When orthorhombic BaMgZnS<sub>3</sub> in No. 63 is calculated with r²SCAN shifted to the HSE06 gap, the long-wavelength refractive index is 2.25, the electronic dielectric constant is 5.05, the n(589 nm) is 2.33, the birefringence Δn at long wavelengths is 0.010, the optical birefringence at 589 nm is 0.010 and the constringence is 21.